DFT results

Task: estimate the HSE06+D3 result for Cs6As2Se7 (space group P21, monoclinic).
Answer: magnetic moment 0.00 μB/formula unit

Task: estimate the r2SCAN result for Mg4HfPd4 (space group I4/mmm, tetragonal).
Answer: net magnetic moment 0.00 μB/formula unit

Task: estimate the r²SCANh result for Mg16Sb8N23F (space group P1, triclinic).
Answer: magnetic moment 0.00 μB/formula unit

Q: What does PBE+U give for Cs2NaGdCl6 (cesium sodium gadolinium chloride) (space group Fm-3m, cubic)?
A: The magnetic moment per formula unit is 7.0 μB.

Task: estimate the r2SCAN result for LuO(OH) (lutetium oxyhydroxide) (space group P21/m, monoclinic).
Answer: net magnetic moment 0.00 μB per formula unit

Task: estimate the r2SCAN result for NiPS (space group P213, cubic) (remark: the magnetic order is undecided).
Answer: magnetic moment per formula unit 0.53 μB

Q: What does r²SCAN+rVV10 give for Cs5SeI3 (space group P4/mmm, tetragonal)?
A: The magnetic moment is 0.00 μB/formula unit.

Q: What does r2SCAN give for LiCuS (space group Cmcm)?
A: The magnetic moment is 0.00 μB per formula unit.